DFT results

formula  symmetry  functional  remark  result
Sc3InN2  P63/mmc  r²SCAN  -  total spin moment 0.00 μB/formula unit
Ca2Co3O8  C2/m  GGA-PBEsol  other calculations of this phase find no net moment  net moment per formula unit 3.00 μB
weberite-type La3TaO7  -  r²SCAN  -  net moment 0.00 μB/formula unit
BaAg2S2  P-3m1  r2SCAN+rVV10  -  net magnetic moment 0.00 μB per formula unit
CoNi3Si8  C2/m  r²SCAN  -  net moment 0.00 μB/formula unit
MgSn7  I4/mmm  GGA-PBE  -  total magnetic moment 0.00 μB/formula unit
Mn5Ga  Cmmm  r²SCAN  -  magnetic moment per formula unit 0.00 μB
AlMo4N5  P3m1  r²SCAN  -  magnetic moment 0.00 μB/formula unit
Li2Be8C3N2  R-3m  r²SCAN  -  net magnetic moment 0.00 μB/formula unit
Na2ScHf2As3S2  I4/mmm  r²SCAN  -  total magnetization per formula unit 0.00 μ_B
Fe2Pd5Pt  I4/mmm  LDA  another spin order may be lower  magnetic moment 8.40 μB per formula unit
La7Mo8O24  P1  r2SCAN+U  -  net magnetic moment 3.00 μB/formula unit
LiCuZrS3  Cmc21  r²SCAN  -  net magnetic moment 0.00 μB per formula unit
LiGa3Al2Te2Se6  C2  r2SCAN+rVV10  -  magnetic moment 0.00 μB per formula unit
Ag7Cd16InGa8S32  Cm  r2SCANh  -  total magnetic moment per formula unit 0.00 μB
Ba3Sr  P4/mmm  r²SCAN  -  net moment 0.2 μB/formula unit
MnPd4Pt  C2/m  rVV10  -  magnetic moment 0.00 μB per formula unit
Y4As2Se3  C2  r2SCAN+rVV10  -  magnetic moment 0.00 μB/formula unit
CoNiAg4  P4/mmm  PBEsol+SOC  another spin order may be lower  total spin moment 1.73 μB per formula unit
BeWSiO6  P312  r²SCAN  -  total magnetization per formula unit 0.00 μ_B
Hf3Ir5B2  P4/mbm  r²SCAN  -  total spin moment 0.00 μB per formula unit
CoVBiO6  P42nm  PBE+U  another spin order may be lower  net magnetic moment 5.00 μB/formula unit
NiIrSi  Pnma  r²SCAN  the magnetic order is undecided  magnetic moment 0.1 μB per formula unit
green phase BaY2CuO5  -  r²SCAN  in its own antiferromagnetic order  net magnetic moment 0.00 μB/formula unit